First-principles data

* Ca₂Fe₂Ge₂N (space group C2/m): DFT (r2SCAN) E_above_hull 0.0 meV/atom, cohesive energy 4.31 eV per atom, electronic density of states at the Fermi level N(EF) 0.37 per eV per atom, bare electronic specific heat coefficient γ 6.09 mJ/(mol K²), mass per unit volume 4.91 g cm⁻³
* La₃YAu₂ (space group Pmc2₁): DFT (r2SCAN) E_above_hull 22 meV/atom, cohesive energy 4.42 eV per atom, electronic density of states at the Fermi level N(EF) 0.84 per eV per atom, bare electronic specific heat coefficient γ 11.82 mJ/(mol K²), mass per unit volume 8.41 g cm⁻³, formation enthalpy with spin-orbit coupling -0.658 eV per atom
* Ti₃Co (space group Pnma): DFT (r2SCAN) E_above_hull 96 meV/atom, cohesive energy 4.80 eV per atom, electronic density of states at the Fermi level N(EF) 1.02 per eV per atom, bare electronic specific heat coefficient γ 9.60 mJ/(mol K²), mass per unit volume 5.46 g cm⁻³
* Ni15PdSb4 (space group P4/mmm): DFT (r2SCAN) E_above_hull 64 meV/atom, cohesive energy 4.26 eV per atom, electronic density of states at the Fermi level N(EF) 0.69 per eV per atom, bare electronic specific heat coefficient γ 32.6 mJ/(mol K²), mass per unit volume 9.87 g cm⁻³, formation enthalpy with spin-orbit coupling -0.056 eV per atom